DFT results

At the PET-OMat-S (machine-learned potential) level, FeHf2N2 [I4/mmm, no. 139] shows a volume of the unit cell (10 atoms) of 117.4 Å³. At the PBE0 level, ZnZr(PO4)2 [I-4m2] shows a volume of the unit cell (Z = 2) of 251.0 Å³.